In3GaP2As2 (space group Amm2), +3.38% shear strain between [100] and [010]
functional: r2SCAN-L
energy relative to the unstrained cell: 1.922 meV/atom
shear stress: 0.713 GPa

B1 ScS, S 2p3/2 level
functional: hybrid DFT (HSE06)
binding energy from the Fermi level: 163.12 eV